First-principles data

In2Al4N5As [No. 156]; revM06 (remark: doubtful); calculated maximum gap around the Fermi energy: 0.456 eV; calculated electronic gap between occupied and empty levels: 0.456 eV
Fr2Tl2I3Br [No. 6]; PBEsol; volume per atom: 47.1 Å³/atom
Ca2P2Se6 [No. 148]; HSE06; calculated min. direct gap: 3.28 eV; calculated E_g (with SOC): 3.23 eV
NbV2 [No. 227]; HSE06; minimum optical phonon frequency ω_min at the Γ point (imaginary modes negative): 179.3 1/cm
C12H16Br2CuN8 [No. 15]; r²SCAN+rVV10; distance between the nearest nitrogen and hydrogen atoms: 1.02 Å; distance between the nearest carbon and hydrogen atoms: 1.08 Å; distance between the nearest carbon and nitrogen atoms: 1.32 Å; distance between the nearest copper and nitrogen atoms: 1.98 Å; distance between the nearest hydrogen and bromine atoms: 2.34 Å
Fe2Pd8Te [C2/m]; r2SCAN; net spin moment: 0.76 μB per atom
MgIn2Ru3Co6C3 [No. 12]; PBEsol; net spin moment: 0.24 μB per atom
CeIr3B [No. 221]; LDA; net spin moment: 0.01 μB per atom
SrTh4V6O24 [No. 5], temperature: 300; HSE06; HSE06 κ_ph(300 K) along the crystallographic c axis from the Peierls–Boltzmann equation: 2.06 W/mK
Ga2SeTe2 [No. 166]; optPBE-vdW; minimum optical phonon frequency ω_min at the Γ point (imaginary modes negative): -95.22 1/cm
Zr4GeP2 [No. 11], neutral P vacancy (V(P)), relative to the pure elements, supercell of 28 atoms; HSE06 (remark: doubtful: it includes the strain energy of another functional's geometry); formation energy E_f: 3.97 eV
BaV13O18 [No. 1]; r²SCAN+U; energy above hull (E_hull): 2 meV/atom; crystallographic density D_x: 5.22 g/cm^3
HfZrTi2S8 [No. 156], uniaxial strain ε = -2% along [11-20]; rVV10; minimum optical phonon frequency ω_min at the Γ point (imaginary modes negative): -44.19 1/cm
NdPaO4 [No. 227], ion: Cu, by: interstitial, directions: 1; r²SCAN (on a learned potential's structures, which DFT didn't relax again where its forces were small, with any size correction from that potential's own relaxations); migration energy E_m of Cu_i along the easiest route: 2.76 eV
LaMo2O6 [No. 4]; r²SCAN+U; mean atoms-in-molecules (AIM) charge on La: 2.29 e; mean atoms-in-molecules (AIM) charge on Mo: 2.50 e; mean atoms-in-molecules (AIM) charge on O: -1.21 e
CsYbSe2 [No. 194]; r²SCAN+rVV10; ΔH_f: -1.81 eV atom⁻¹
RbErO2 [No. 166], 600 K; r2SCAN; median mean free path of heat-carrying phonons: 9.1 nm; v_median of heat-carrying phonons: 2.5 km s⁻¹; median lifetime of heat-carrying phonons: 3.7 ps
TaSeS [R-3m], 4 + 4 superlattice; rev-vdW-DF2; electronic density of states near the Fermi level (within about 0.4 eV): 0.479 states/eV per atom
In2Si2O7 [Fd-3m]; rSCAN; conduction-band effective mass: 0.30 m_e
CsTiON [No. 29]; r2SCAN; number of 2p electrons per nitrogen atom in filled states: 4.2; mean energy of the filled nitrogen 2p states measured from the valence band edge: -1.78 eV
FeSi2O6 [No. 15]; r²SCAN+U+rVV10 shifted to the HSE06 gap; n_∞: 1.91; electronic dielectric constant: 3.64; refractive index at a wavelength of 589 nm: 2.01; long-wavelength birefringence: 0.156; optical anisotropy Δn (589 nm): 0.205; Abbe number V_d: 9.3
Mg6Au (101) surface [No. 63]; r2SCAN; vacuum work function: 3.53 eV
YPd2Zn4 [No. 136]; r2SCAN; EFG V_zz (Y): -4.53 ×10²¹ V/m²; EFG asymmetry (Y): 0.34; EFG V_zz (Pd): 12.9 ×10²¹ V/m²; EFG asymmetry (Pd): 0.01; abs(C_Q) for Pd: 206 MHz; max. NQR freq. (Pd): 61.8 MHz
Na3YIn2S6 (131) surface [No. 12], against: water; band alignment (HSE06, as a correction to r²SCAN); HSE06 driving force for photocatalytic H₂ evolution at pH 7: 1.06 eV; band-edge overpotential for oxygen evolution χ(O₂) at pH 7 (HSE06): 0.79 eV; limiting driving force for water splitting at pH 7 (HSE06): 0.79 eV
CoPtIrO6 [P-31c], at 600 K; r²SCAN+U; lattice thermal conductivity along the a axis: 5.9 W/mK; κ_lat (b axis): 5.9 W/mK; lattice thermal conductivity along the c axis: 3.0 W/mK
Sc5AsSe4 [No. 71]; r2SCAN; volume per atom: 20.4 Å³/atom
Sc4CoPt2 [No. 166]; r2SCAN; elastic tensor component C11: 173 GPa; elastic tensor component C12: 78.6 GPa; elastic tensor component C13: 84.0 GPa; elastic tensor component C33: 157 GPa; elastic tensor component C44: 59.0 GPa; elastic tensor component C14: 13.6 GPa
Zn3HfS5 [No. 62], non-spin-polarized; r²SCAN+rVV10; ΔH_f: -1.21 eV atom⁻¹
Sr2Cu3InGa4 [No. 115]; r2SCAN; spectral reflectance R(λ) at 450 nm: 46 %; spectral reflectance R(λ) at 550 nm: 63 %; spectral reflectance R(λ) at 633 nm: 66 %; spectral reflectance R(λ) at 650 nm: 66 %
MgAg8In2 [No. 12]; r2SCAN; interband imaginary permittivity ε″ at 0.5 eV: 85; interband imaginary permittivity ε″ at 0.75 eV: 45; interband imaginary permittivity ε″ at 1 eV: 27; interband imaginary permittivity ε″ at 1.25 eV: 17; interband imaginary permittivity ε″ at 1.5 eV: 13; interband imaginary permittivity ε″ at 2 eV: 12
Ni2SiO4 spinel, Si-site Ag (Ag(Si)), 1 of 4 replaced; r²SCAN+rVV10; substitution energy E_sub: 9.29 eV
Sr2RhAl3 [P63/mmc]; r2SCAN; absorption cross section per unit volume of a small sphere in water from 400 to 700 nm: 18 μm²/μm³; absorption cross section per unit volume of a small sphere in water from 700 to 1350 nm: 7.0 μm²/μm³